DFT results

According to PBEsol+DMFT, Mn4TiTaB2 (Amm2, orthorhombic) has an electronic specific-heat coefficient γ of 31.480 mJ/(mol K²).
According to r2SCAN+rVV10, Y4SnPTe2 (P2/m) has an E above hull of 37 meV atom⁻¹, an atomisation energy per atom of 5.21 eV per atom, a density of states at the Fermi level of 0.28 per eV per atom, an unenhanced Sommerfeld coefficient γ of 5.28 mJ/(mol K²), a density of 5.69 g/cm^3 and a formation energy with SOC of -1.529 eV per atom.
According to r2SCAN, PrAsO4 (I41/a, tetragonal) has a vibrational entropy at 50 K of 7.2 J/(mol K), a vibrational entropy at 100 K of 28.8 J/(mol K), a vibrational entropy at 200 K of 76.2 J/(mol K), a vibrational entropy at 298 K of 115.8 J/(mol K), a vibrational entropy at 600 K of 203.4 J/(mol K) and a vibrational entropy at 1000 K of 275.4 J/(mol K).
At the PBEsol level, CaTe2 (I4/mcm) shows a lowest zone-centre optic mode frequency (negative when imaginary) of 36.39 1/cm, a C_P(T = 300 K) of 75.24 J/(mol K) and a S(298.15 K) of 132.09 J/(mol K).
At the r2SCAN level, Zn2Co2Ge (P-3m1, trigonal) shows an E above hull of 120 meV atom⁻¹, an atomisation energy per atom of 3.22 eV per atom, a density of states at the Fermi level of 0.68 per eV per atom, an unenhanced Sommerfeld coefficient γ of 7.95 mJ/(mol K²) and a density of 7.89 g/cm^3.
According to r2SCAN, Y3Ag2Al (P4/mmm) has an E above hull of 2 meV atom⁻¹, an atomisation energy per atom of 3.99 eV per atom, a density of states at the Fermi level of 0.51 per eV per atom, an unenhanced Sommerfeld coefficient γ of 7.14 mJ/(mol K²) and a density of 5.94 g/cm^3.
According to r2SCAN, AgCs2F4 (I4/mmm, tetragonal) has an E above hull of 12 meV atom⁻¹, an atomisation energy per atom of 3.42 eV per atom, a density of states at the Fermi level of 0.12 per eV per atom, an unenhanced Sommerfeld coefficient γ of 1.89 mJ/(mol K²) and a density of 5.11 g/cm^3.
At the PBEsol+DMFT level, GaAl3Ti2Lu (Fmm2, orthorhombic) shows an electronic specific-heat coefficient γ of 17.857 mJ/(mol K²).
According to r2SCAN+rVV10, a-Se0.46As0.24Sb0.21Ge0.09 (remark: a learned potential made the glass) has a S_vib at room temperature of 5.06 k_B per atom and an energy of zero-point motion of 25.2 meV atom⁻¹.
According to harmonic phonons (r2SCAN+U, with PBEsol+U's Born charges), VCrLi2O4 (P2/m, monoclinic) has a first phononic bandgap edge ratio f_upper/f_lower from r2SCAN+U (1 when there is no gap) of 1, a zero-point energy (r2SCAN+U) of 71.7 meV atom⁻¹, a vibrational entropy at 298 K (r2SCAN+U) of 120.0 J/(mol K) and a phonon heat capacity at 298 K in the harmonic approximation (r2SCAN+U) of 148.8 J/(mol K).
At the r2SCAN level, Al6Y (P4/nbm, tetragonal) shows an E above hull of 84 meV atom⁻¹, an atomisation energy per atom of 3.85 eV per atom, a density of states at the Fermi level of 0.19 per eV per atom, an unenhanced Sommerfeld coefficient γ of 3.15 mJ/(mol K²) and a density of 3.08 g/cm^3.
According to r2SCAN, Cu6TaZr2 (P6/mmm, hexagonal) has an E above hull of 74 meV atom⁻¹, an atomisation energy per atom of 4.83 eV per atom, a density of states at the Fermi level of 0.43 per eV per atom, an unenhanced Sommerfeld coefficient γ of 9.09 mJ/(mol K²), a density of 9.55 g/cm^3 and a formation energy with SOC of -0.085 eV per atom.